Computed values

TbNi(SO4)(OH)3 in P212121
functional: r²SCAN+U
site moments without 4f moments (Ni): 1.71 μB